Calculated properties

I2O5 (Pc, monoclinic) / r2SCAN+D4 / unit cell volume 220.2 Å³ / number of formula units Z 2 / volume per atom 15.73 Å³
Ga4NAs3 (P3m1, trigonal) / GGA-PBEsol / unit cell volume (Z = 1) 158.0 Å³ / volume per atom 19.75 Å³
NiCu3O6 (P-3m1, trigonal) / r²SCAN / unit cell volume 115.2 Å³ / number of atoms in the cell 10 / volume per atom 11.52 Å³
Y3Ca5S8 (R-3m, rhombohedral) / r²SCAN / unit cell volume (hexagonal axes, Z = 3) 1061 Å³